Simulation summary

According to PBEsol, Nb4N3 (#65) has a unit cell volume (Z = 2) of 163.0 Å³.
According to r2SCAN+rVV10, TiHf2O6 (#136) has a unit cell volume (Z = 2) of 211.1 Å³ and a volume per atom of 11.73 Å³.
According to r²SCAN, Hf2WPd (P4/mmm) has a unit cell volume (Z = 1) of 72.59 Å³.
According to r²SCAN, RhCo (#187) has a cell volume V of 25.18 Å³ and a number of formula units Z of 1.
At the PBEsol level, Hg2Pt2Rh2Mg3H (#139) shows a unit cell volume (Z = 2) of 297.6 Å³.
According to HSE06, HfKCs2OF5 (#107) has a conventional cell volume (20 atoms) of 406.3 Å³.
According to PET-OMAD-S (machine-learned potential), GeSi5 (#8) has a unit-cell volume (24 atoms) of 526.4 Å³ and a volume per atom of 21.93 Å³.
According to MACE-MPA-0 (machine-learned potential), W5Mo (Cmmm) has a volume of the unit cell of 191.4 Å³, a number of formula units Z of 2 and a volume per atom of 15.95 Å³.